Within SevenNet-0 (machine-learned potential), cadmium mercury telluride (Cd2HgTe3) [No. 44] is found to have a unit-cell volume (Z = 2) of 439.4 Å³ and a volume per atom of 36.62 Å³. Within r2SCAN, intermetallic ZrCu4Cd [No. 216] is found to have a unit cell volume (Z = 4) of 343.0 Å³. Within SCAN, NaGaGeS4 [No. 82] is found to have a conventional cell volume of 335.2 Å³ and a number of atoms in the cell of 14. Ni2PdO4 [Cmmm] was studied in r2SCAN+U, where its cell volume V equals 149.2 Å³, its number of atoms in the cell equals 14 and its volume per atom equals 10.66 Å³. Na2Nb2Se3S [No. 156] was studied in PBEsol, where its cell volume equals 154.6 Å³ and its number of formula units Z equals 1. tin tungsten oxide (SnWO5) [No. 26] was studied in r2SCAN, where its conventional cell volume (14 atoms) equals 220.9 Å³. Within PET-OMat-S+D3(BJ) (machine-learned potential), Ga4AlAsSb4 [No. 8] is found to have a cell volume V of 553.6 Å³, a number of atoms in the cell of 20 and a volume per atom of 27.68 Å³. Within MACE-MPA-0 (machine-learned potential), V3HfCN3 [No. 107] is found to have a unit cell volume (16 atoms) of 154.9 Å³ and a volume per atom of 9.678 Å³. Within SCAN+rVV10, AlB3As4 [No. 160] is found to have a volume of the conventional unit cell (hexagonal axes, 24 atoms) of 376.8 Å³. ordered Mg0.5Cd0.5Se [No. 156] was studied in PBEsol, where its unit-cell volume (8 atoms) equals 217.6 Å³. Within r2SCAN+rVV10, Pb2TeO5 [No. 15] is found to have a cell volume of 465.9 Å³, a number of atoms in the cell of 32 and a volume per atom of 14.56 Å³. WAl [P4/nmm] was studied in r2SCAN, where its conventional cell volume (Z = 2) equals 61.38 Å³. Zn2Cd3S4Te [No. 119] was studied in PET-OMat-S (machine-learned potential), where its unit cell volume equals 507.3 Å³ and its number of atoms in the cell equals 20. intermetallic Au12Zn3Cu [No. 229] was studied in PET-OMat-S (machine-learned potential), where its unit cell volume equals 543.5 Å³ and its number of atoms in the cell equals 32. ScSnSe2I [I-4m2] was studied in r2SCAN, where its unit cell volume (10 atoms) equals 334.9 Å³. intermetallic VAl [No. 123] was studied in LDA, where its unit cell volume equals 27.08 Å³ and its number of atoms in the cell equals 2. WSeTe [No. 156] was studied in PBE+D3(BJ), where its unit cell volume (12 atoms) equals 266.9 Å³ and its volume per atom equals 22.24 Å³. Within r2SCAN+rVV10, BaCa2SnI8 [P2/m] is found to have a conventional cell volume (Z = 1) of 524.3 Å³. intermetallic RuNi5Cu2 [No. 187] was studied in PET-OMat-S (machine-learned potential), where its unit-cell volume equals 92.58 Å³ and its number of formula units Z equals 1. scandium bismuth oxide (ScBiO3) [No. 12] was studied in SevenNet-0+D3(BJ) (machine-learned potential), where its unit cell volume (20 atoms) equals 284.0 Å³. Ca5Ga2HI [No. 140] was studied in PBEsol, where its unit cell volume equals 925.6 Å³ and its number of atoms in the cell equals 36. half-Heusler URhSb was studied in LDA, where its unit cell volume (Z = 4) equals 266.0 Å³. intermetallic IrPtCuGa [No. 216] was studied in MS0, where its volume of the conventional unit cell (Z = 4) equals 211.3 Å³. wurtzite AlSb [No. 186] was studied in PBE+D3(BJ), where its unit-cell volume (4 atoms) equals 117.0 Å³. Within r2SCAN, PbTe [Pm-3m] is found to have a volume of the unit cell (2 atoms) of 63.44 Å³. potassium gallium neptunium oxide (K2GaNpO6) [No. 225] was studied in r2SCAN, where its volume of the unit cell equals 522.0 Å³, its number of atoms in the cell equals 40 and its volume per atom equals 13.05 Å³. Within PBE, Au is found to have a volume of the unit cell (4 atoms) of 72.74 Å³. Within r2SCAN, intermetallic Zr2MoPd [No. 123] is found to have a volume of the conventional unit cell of 74.12 Å³ and a number of formula units Z of 1. Within PBEsol, K2BrCl [P4/mmm] is found to have a unit-cell volume of 112.4 Å³ and a number of formula units Z of 1. cubic perovskite BaNbO3 [No. 221] was studied in LDA, where its unit cell volume (5 atoms) equals 65.71 Å³. Within MACE-MPA-0+D3(BJ) (machine-learned potential), yttrium gallium oxide (YGaO3) [No. 156] is found to have a cell volume of 62.81 Å³ and a number of formula units Z of 1. Within r2SCAN, intermetallic LaPtSn [No. 187] is found to have a unit cell volume of 75.08 Å³, a number of formula units Z of 1 and a volume per atom of 25.03 Å³.